Simulation summary

1. cubic caesium silver antimony chloride: AM05 cell volume (Z = 4) 1221 Å³, volume per atom 30.53 Å³
2. WKTe2 (space group P-1): r²SCAN+rVV10 cell volume 429.0 Å³, number of atoms in the cell 16
3. marcasite-type osmium diphosphide: DFT (PBEsol) cell volume 87.32 Å³, number of formula units Z 2
4. Ga6InAs6Sb (space group R3m): GFN1-xTB (tight binding) cell volume (hexagonal axes) 1045 Å³, number of atoms in the cell 42
5. Cu2LiPS4 (space group Pmn21): DFT (r2SCAN) cell volume (Z = 2) 286.4 Å³, volume per atom 17.90 Å³
6. RuAl5Cu (space group P-6m2): SevenNet-0 (machine-learned potential) cell volume 211.2 Å³, number of formula units Z 2
7. ZnEu2BaO5 (space group Pnma): HSE06+D3 cell volume 503.3 Å³, number of formula units Z 4, volume per atom 13.98 Å³
8. γ-InSe (space group R3m): r²SCAN+D3(BJ) cell volume (hexagonal axes) 354.7 Å³, number of atoms in the cell 12
9. rock-salt SnSe (space group Fm-3m): PET-OMAD-S (machine-learned potential) cell volume (Z = 4) 210.2 Å³, volume per atom 26.28 Å³
10. Be2SrP2 (space group I4/mmm): hybrid DFT (HSE06) cell volume (Z = 2) 167.1 Å³, volume per atom 16.71 Å³
11. HfSi6C4Ge3 (space group R3m): AM05 cell volume (hexagonal axes, 42 atoms) 606.7 Å³
12. PdAgKBr4 (space group Pmmm): r²SCAN+SOC cell volume (Z = 1) 209.3 Å³, volume per atom 29.91 Å³
13. BiRbO2 (space group C2/c): DFT-LDA cell volume 316.5 Å³, number of atoms in the cell 16
14. ZrScMgYO6 (space group R3): DFT (r2SCAN) cell volume (hexagonal axes) 367.5 Å³, number of formula units Z 3
15. ZrHfC (space group P3m1): DFT (r2SCAN) cell volume 50.88 Å³, number of atoms in the cell 3, volume per atom 16.96 Å³
16. IrLa2Br2 (space group P-3m1): DFT (r2SCAN) cell volume (Z = 1) 161.4 Å³
17. ruthenium(IV) sulfide (space group P63/mmc): PBE+D3(BJ) cell volume (Z = 2) 102.7 Å³
18. Sc7MnCl12 (space group R-3): DFT (r2SCAN) cell volume (hexagonal axes, Z = 3) 1408 Å³
19. fluorite-type Ga2Au: WC cell volume (12 atoms) 231.8 Å³
20. Sn4ZnCu3Ca2 (space group P-4m2): DFT (r2SCAN) cell volume 213.8 Å³, number of formula units Z 1
21. Lu3YSb2Se2 (space group Cm): r²SCAN+SOC cell volume (Z = 2) 406.8 Å³
22. vacancy-ordered double perovskite cesium hexaiodotitanate: DFT (PBEsol) cell volume (Z = 4) 1458 Å³
23. CuPt2 (space group Pnma): MEAM (force field) cell volume (Z = 4) 170.6 Å³, volume per atom 14.22 Å³
24. HfZrO4 (space group P-4m2): DFT-LDA cell volume 64.14 Å³, number of formula units Z 1, volume per atom 10.69 Å³
25. La3Au4Ge4 (space group Immm): DFT (PBEsol) cell volume 483.6 Å³, number of atoms in the cell 22
26. In2Ag8Sb (space group C2/m): DFT (PBEsol) cell volume 421.4 Å³, number of formula units Z 2
27. GaMnCaSrO5 (space group C2): r²SCAN+U cell volume 459.7 Å³, number of atoms in the cell 36
28. TiSi2O6 (space group Pbcn): DFT (r2SCAN) cell volume (36 atoms) 412.9 Å³, volume per atom 11.47 Å³
29. Sc2YGe4 (space group Immm): DFT (r2SCAN) cell volume 279.5 Å³, number of formula units Z 2, volume per atom 19.96 Å³
30. hexagonal C40 titanium disilicide: PET-OMat-S (machine-learned potential) cell volume 127.4 Å³, number of atoms in the cell 9, volume per atom 14.15 Å³
31. TiNbBa2O6 (space group P4/mmm): DFT (PBEsol) cell volume 130.4 Å³, number of formula units Z 1
32. Li2InGaSe4 (space group I-4): DFT (r2SCAN) cell volume 397.2 Å³, number of formula units Z 2